Computed values

We ran PBEsol on Ca$_2$RuN$_2$ (I4/mmm) and found that its cell volume (Z = 2) is 154.8 Å³.
We ran Stillinger-Weber (force field) on Cd$_2$Zn$_5$Te$_7$ (R3m) and found that its cell volume (hexagonal axes, 42 atoms) is 1255 Å³.
We ran HSE06 on calcium gallate (CaGa$_2$O$_4$) (Pna2$_1$) and found that its cell volume is 737.5 Å³, its number of atoms in the cell is 56 and its volume per atom is 13.17 Å³.
We ran r2SCAN on CaY2Mg5 (Cmmm) and found that its cell volume is 434.9 Å³, its number of atoms in the cell is 16 and its volume per atom is 27.18 Å³.